According to r2SCAN, Sc3CP in Cmcm has a cell volume V of 332.7 Å³ and a number of formula units Z of 4.
At the MACE-MPA-0 (machine-learned potential) level, LiNiGa6 in P4/mmm shows a unit cell volume of 144.3 Å³ and a number of formula units Z of 1.
According to r2SCAN+rVV10, KSbP2Se6 in P21, no. 4 has a conventional cell volume (Z = 2) of 549.0 Å³.
At the LDA level, SnO2 (stannic oxide) in P3121, no. 152 shows a unit-cell volume of 132.0 Å³ and a number of formula units Z of 3.
According to r2SCAN-L, Tl3NbSe4 in I-43m has a unit cell volume (Z = 2) of 507.2 Å³.
At the r2SCAN level, SrPdWO6 in P312, no. 149 shows a volume of the unit cell (Z = 1) of 125.8 Å³.
At the PET-OMat-S (machine-learned potential) level, OsGa3 in P42/mnm shows a cell volume V (Z = 4) of 295.4 Å³.
According to PBE, titania-B has a unit cell volume (24 atoms) of 293.0 Å³.
According to PBE+U, Sr3MnTa2O9 in P-3m1 has a conventional cell volume (15 atoms) of 205.3 Å³.
At the LAK level, BeAu2 in I4/mmm, no. 139 (remark: doubtful: it relaxed to a cell whose proportions differ from the given one's by over 8%) shows a cell volume of 92.40 Å³ and a number of atoms in the cell of 6.
According to MACE-MPA-0 (machine-learned potential), Ruddlesden–Popper Sr3Co2O5Cl2 has a volume of the conventional unit cell of 395.8 Å³ and a number of atoms in the cell of 24.
At the r2SCAN level, SrCaSn in P4/nmm shows a volume of the unit cell of 216.7 Å³ and a number of atoms in the cell of 6.